Calculated properties

Gd3Al5O12 (Ia-3d) by HSE06, on the structure from r2SCAN, of the electrons alone, at long wavelengths => birefringence in HSE06 0.000, refractive index in HSE06 1.842